First-principles data

Crystal	Space group	Functional	Result
silver zinc tin sulfide	I-4	DFT-PBEsol	unit cell volume 356.4 Å³; number of atoms in the cell 16
Na2MgNpS4	P2/m	DFT (r2SCAN)	unit cell volume (8 atoms) 172.9 Å³
Pd2As3P	R-3	DFT (r2SCAN)	unit cell volume (hexagonal axes) 635.4 Å³; number of atoms in the cell 36; volume per atom 17.65 Å³
Sn7C7Si2	P3m1	DFT-PBEsol	unit cell volume 270.9 Å³; number of atoms in the cell 16
LiAu2	Cmcm	DFT (r2SCAN)	unit cell volume 193.3 Å³; number of formula units Z 4
SrSnF6	R-3m	DFT (r2SCAN)	unit cell volume (hexagonal axes, Z = 3) 329.8 Å³
CoSn(SO4)2	P-1	r2SCAN+U	unit cell volume (Z = 1) 156.6 Å³
Mg5Zn2O7	I4/mmm	DFT-PBE	unit cell volume (28 atoms) 273.6 Å³; volume per atom 9.770 Å³